Simulation summary

At the r2SCAN+SOC level, Cu2HgSnSe2STe in No. 8 shows a volume of the unit cell of 400.4 Å³, a number of formula units Z of 2 and a volume per atom of 25.03 Å³.
According to LAK, IrPdSi2 in No. 26 has a volume of the unit cell of 119.0 Å³ and a number of formula units Z of 2.
At the r²SCAN level, P9Se4S2 in P-1 shows a volume of the unit cell (Z = 1) of 332.6 Å³.
At the PBE+D3(BJ) level, beta-antimony tritelluride in No. 12 shows a volume of the unit cell of 616.8 Å³ and a number of atoms in the cell of 20.
At the r2SCAN+U level, Cr3Nb2WO12 in No. 109 shows a volume of the unit cell (Z = 4) of 779.8 Å³ and a volume per atom of 10.83 Å³.
At the r²SCAN level, Y2Co2In in No. 71 shows a volume of the unit cell (10 atoms) of 205.7 Å³.
At the r²SCAN level, IrCu in No. 166 shows a volume of the unit cell (hexagonal axes) of 78.60 Å³ and a number of formula units Z of 3.
According to r²SCAN, Sn4ZnTe5 in No. 79 has a volume of the unit cell of 622.2 Å³, a number of atoms in the cell of 20 and a volume per atom of 31.11 Å³.
According to revPBE, hcp Cd in P63/mmc has a volume of the unit cell (2 atoms) of 47.73 Å³.
At the r²SCAN level, GeSb2 in Pnma shows a volume of the unit cell of 389.4 Å³ and a number of atoms in the cell of 12.
According to PBEsol+D3, InAl2As2Bi in P3m1 has a volume of the unit cell (Z = 1) of 163.9 Å³.
According to PBEsol, Mn3FeNi2 in No. 123 has a volume of the unit cell of 68.50 Å³, a number of formula units Z of 1 and a volume per atom of 11.42 Å³.
At the optB88-vdW level, AgVOF4 in P21/c shows a volume of the unit cell (28 atoms) of 370.7 Å³ and a volume per atom of 13.24 Å³.
At the r²SCAN level, RbIF in No. 139 shows a volume of the unit cell (Z = 4) of 365.2 Å³.
According to PET-OMat-S (machine-learned potential), In3AlSbAs3 in No. 38 has a volume of the unit cell of 474.9 Å³ and a number of formula units Z of 2.
At the SCAN level, YB2C2 in No. 127 shows a volume of the unit cell (10 atoms) of 101.6 Å³ and a volume per atom of 10.16 Å³.
According to LDA, Ba2CuBr6 in No. 139 has a volume of the unit cell (Z = 2) of 479.3 Å³.
According to r²SCAN, Sr3CaAu4As4 in C2/m has a volume of the unit cell (24 atoms) of 580.5 Å³.
At the PET-OMat-S (machine-learned potential) level, RuPN in Cm shows a volume of the unit cell (24 atoms) of 280.5 Å³ and a volume per atom of 11.69 Å³.
At the r²SCAN level, TiPtNi2Si4 in No. 6 shows a volume of the unit cell (8 atoms) of 110.0 Å³.
At the r²SCAN level, AlB2-type chromium diboride in No. 191 shows a volume of the unit cell (Z = 1) of 23.46 Å³.
At the rev-vdW-DF2 level, AgC4N3 in Ima2 shows a volume of the unit cell of 489.8 Å³ and a number of atoms in the cell of 32.
According to HSE06, BeMgSi2P4 in I-4 has a volume of the unit cell (16 atoms) of 297.8 Å³ and a volume per atom of 18.61 Å³.
According to r2SCAN+U+rVV10, Zn2MnSnO6 in No. 17 has a volume of the unit cell (80 atoms) of 897.6 Å³.
According to PBEsol, ZrVNiSi2 in I-4m2 has a volume of the unit cell (Z = 2) of 144.7 Å³.
According to rev-vdW-DF2, GeBiSbTe4 in No. 160 has a volume of the unit cell (hexagonal axes) of 668.5 Å³ and a number of atoms in the cell of 21.
According to r²SCAN, SnSSe in No. 24 has a volume of the unit cell of 368.3 Å³, a number of formula units Z of 4 and a volume per atom of 30.69 Å³.
At the MACE-MPA-0 (machine-learned potential) level, Ag2Sc2TeSe3 in No. 42 shows a volume of the unit cell of 963.0 Å³ and a number of atoms in the cell of 32.
At the HSE06 level, L12-ordered Pt3Co shows a volume of the unit cell of 58.53 Å³ and a number of atoms in the cell of 4.
At the MACE-MPA-0 (machine-learned potential) level, BaSrZrTiO6 in No. 216 shows a volume of the unit cell (40 atoms) of 553.7 Å³.
According to PBEsol, dolerophanite (copper oxysulfate) has a volume of the unit cell (32 atoms) of 381.1 Å³ and a volume per atom of 11.91 Å³.
According to PBEsol, cesium dibromochloride in No. 123 has a volume of the unit cell of 184.2 Å³, a number of formula units Z of 1 and a volume per atom of 46.05 Å³.